Simulation summary

At the r2SCAN+rVV10 level, orthorhombic TlCaCl3 (Cmcm, No. 63) shows a conventional cell volume (Z = 4) of 551.6 Å³.
According to r²SCAN, hexagonal Ti2Ge (P6_3/mmc, No. 194) has a unit-cell volume (Z = 2) of 93.40 Å³.
At the r²SCAN level, ZnGaAlS2O2 (C2) shows a cell volume of 229.8 Å³ and a number of atoms in the cell of 14.
At the GGA-PBEsol level, monoclinic Li2CoTiO4 (P2/m, No. 10) shows a cell volume (Z = 1) of 68.36 Å³ and a volume per atom of 8.544 Å³.
At the rev-vdW-DF2 level, trigonal Tl2SnSTe2 (P3m1, No. 156) shows a volume of the conventional unit cell (Z = 1) of 184.5 Å³.
According to r2SCAN+rVV10+SOC, rhombohedral Mg2Zn3STe4 (R3m, No. 160) has a unit cell volume (hexagonal axes, 30 atoms) of 847.8 Å³.
According to r²SCAN, vacancy-ordered double perovskite Rb2TeCl6 (Fm-3m) has a cell volume of 1095 Å³, a number of atoms in the cell of 36 and a volume per atom of 30.42 Å³.
At the r²SCAN level, tetragonal Fe2NiP (I-4, No. 82) shows a volume of the unit cell (Z = 8) of 355.8 Å³ and a volume per atom of 11.12 Å³.
At the r2SCANh level, orthorhombic NdSmO2Br2 (Pmma, No. 51) shows a unit-cell volume of 262.4 Å³ and a number of formula units Z of 2.
According to GGA-PBEsol, Y2Ir3Si (P63/mmc) has a unit cell volume of 203.9 Å³ and a number of atoms in the cell of 12.
According to r²SCAN, Cu2SiO3 (Cmcm) has a cell volume of 336.7 Å³, a number of atoms in the cell of 24 and a volume per atom of 14.03 Å³.
At the r²SCAN level, V2(PO4)F (I41/amd) shows a conventional cell volume of 377.6 Å³ and a number of atoms in the cell of 32.
At the r²SCAN level, orthorhombic BeHg3S2Se2 (Fmm2, No. 42) shows a volume of the unit cell of 770.0 Å³, a number of formula units Z of 4 and a volume per atom of 24.06 Å³.
According to r2SCAN+D4, orthorhombic Ge2Se3Cl2 (Imm2, No. 44) has a volume of the conventional unit cell of 394.1 Å³, a number of formula units Z of 2 and a volume per atom of 28.15 Å³.
According to r2SCAN+rVV10, orthorhombic K2Sn2O3 (Pmmn, No. 59) has a conventional cell volume of 285.5 Å³ and a number of formula units Z of 2.
At the r²SCAN level, triclinic NaMnW2O8 (P-1, No. 2) shows a volume of the unit cell of 278.6 Å³ and a number of formula units Z of 2.